Calculated properties

Ti2Mn2CoIrSi2 (No. 115) was studied in DFT (r2SCAN), where its E_form equals -0.63 eV/atom.
Within HISS, NbTe2 (No. 187) (-3% uniaxial strain along [1-100], other dimensions held) is found to have an electronic density of states near the Fermi level (within about 0.4 eV) of 0.625 states/eV per atom.